* TiP-type HfAs: HSE06+SOC undoped Seebeck coefficient at 600 K in the density-of-states scattering model -2 μV/K, undoped Seebeck coefficient at 900 K in the density-of-states scattering model 1 μV/K